Computed values

## Sn2Sb2O5 (P21/c)
r²SCAN results
magnetic moment per formula unit: 0.00 μB

## SrCaRuCuO6 (R3)
GGA-PBEsol results
remark: another spin order may be lower
total magnetic moment per formula unit: 1.0 μB

## LuAsS (P4/nmm)
r²SCAN results
total spin moment: 0.00 μB/formula unit

## LiBa3TcO6 (C2/c)
r²SCAN results
net moment: 2.00 μB/formula unit